DFT results

Task: estimate the GGA-PBE result for EuMgPtSn (#216).
Answer: largest atomic moment 6.65 μB, magnetisation 0.00 T, size of the spin polarisation at Fermi level 0.0 % and lead of parallel spins over the best other order -15 meV per magnetic atom